Computed values

Within DFT-r2SCAN, BaRu2Ga2B (P4/mmm) is found to have an electric field gradient (EFG) V_zz at barium nuclei of -15.1 ×10²¹ V/m², a η_Q(Ba) of 0.00, a size of the Ba NMR quadrupolar coupling C_Q of 85.9 MHz, a max. NQR freq. (Ba) of 43.0 MHz, an electric field gradient (EFG) V_zz at ruthenium nuclei of 7.54 ×10²¹ V/m² and a η_Q(Ru) of 0.81.
CmOBr (P4/nmm) was studied in r2SCAN+rVV10, where its electric field gradient (EFG) V_zz at oxygen nuclei equals 0.32 ×10²¹ V/m², its η_Q(O) equals 0.00, its size of the O NMR quadrupolar coupling C_Q equals 0.200 MHz, its max. NQR freq. (O) equals 0.060 MHz, its electric field gradient (EFG) V_zz at bromine nuclei equals -5.20 ×10²¹ V/m² and its η_Q(Br) equals 0.00.